compound  space group  theory  remark  result
BaLaMg2Ni  P4/mmm  BEEF-vdW  -  conventional cell volume 149.3 Å³; number of atoms in the cell 5
Bi2Li3NaTl2  P-3m1  r2SCAN+rVV10  -  cell volume 383.7 Å³; number of formula units Z 2
IrPtZn2  P4/mmm  revTPSS  -  unit cell volume 54.24 Å³; number of formula units Z 1
CuZr  Cm  EAM (force field)  doubtful: it relaxed to a cell whose proportions differ from the given one's by over 8%  unit cell volume 290.9 Å³; number of formula units Z 8; volume per atom 18.18 Å³
C3O4Ti6  R-3m  r2SCAN+rVV10  -  volume of the unit cell (hexagonal axes, 39 atoms) 402.5 Å³
AgMnPd4  P-1  r2SCAN  -  volume of the conventional unit cell 91.67 Å³; number of formula units Z 1
PtSe4Sn  P21/m  rev-vdW-DF2  -  volume of the unit cell 285.4 Å³; number of formula units Z 2
Cu7Ir  P4/mmm  HSE12  -  unit cell volume 97.86 Å³; number of atoms in the cell 8
CsCuMoS4  I-4  r2SCAN  -  cell volume 380.8 Å³; number of atoms in the cell 14; volume per atom 27.20 Å³
Al2B3N3P2  Cm  r2SCAN  -  cell volume (Z = 2) 202.2 Å³
Al3AsGaP2Sb  Pmm2  PBEsol  -  conventional cell volume 183.9 Å³; number of formula units Z 1; volume per atom 22.98 Å³
Mn2O7P2  P21/c  PBEsol  -  unit cell volume 248.4 Å³; number of formula units Z 2
rock-salt PbSe  Fm-3m  LDA  -  volume of the unit cell 216.3 Å³; number of formula units Z 4
maldonite (Au2Bi)  -  PBEsol  -  unit-cell volume 501.1 Å³; number of formula units Z 8; volume per atom 20.88 Å³
AuInSn2  P4/mmm  r2SCAN  -  cell volume 95.85 Å³; number of formula units Z 1; volume per atom 23.96 Å³
ZrV2Te4  Cm  MACE-MPA-0 (machine-learned potential)  -  unit cell volume 354.9 Å³; number of atoms in the cell 14
Br2Ca3ClP  P4/mmm  LDA  -  cell volume (7 atoms) 181.8 Å³
Lu4N3  I4/mmm  vdW-DF2  -  conventional cell volume 229.6 Å³; number of formula units Z 2
As2Cd2Sr  P-3m1  PET-OMat-S (machine-learned potential)  -  unit cell volume (5 atoms) 132.4 Å³
Ga2Cr3O8  P-1  r2SCAN+U  -  unit cell volume (Z = 1) 126.5 Å³; volume per atom 9.730 Å³
Pd3Ge  I4/mcm  HISS  -  cell volume (Z = 4) 235.8 Å³
cadmoselite (CdSe)  -  PBEsol  -  unit cell volume (Z = 2) 113.0 Å³
O4ScTa  Pmn21  MACE-MPA-0 (machine-learned potential)  -  volume of the unit cell 239.0 Å³; number of atoms in the cell 12; volume per atom 19.91 Å³
FeHf3  Pnma  PBEsol  -  cell volume 298.6 Å³; number of atoms in the cell 16
K8Li3NaSb4  Imm2  r2SCAN  -  unit-cell volume 1123 Å³; number of atoms in the cell 32; volume per atom 35.10 Å³
AsZr3  P4/nmm  r2SCAN  -  cell volume 178.0 Å³; number of atoms in the cell 8; volume per atom 22.25 Å³
GaMgNbRu  F-43m  r2SCAN  -  volume of the unit cell (16 atoms) 245.1 Å³
Lu7Y8WO20(O2)6  P1  r2SCAN  -  conventional cell volume (Z = 1) 597.6 Å³
B2HgO6Sr2  R-3m  r2SCAN  -  unit-cell volume (hexagonal axes) 434.1 Å³; number of formula units Z 3
As4Au2TbY2  C2/m  r2SCAN  -  unit cell volume 413.5 Å³; number of formula units Z 2
CaCoFeGeSi  P4mm  vdW-DF2  -  conventional cell volume (20 atoms) 338.7 Å³
CCdZr2  Cmcm  r2SCAN  -  cell volume 284.8 Å³; number of formula units Z 4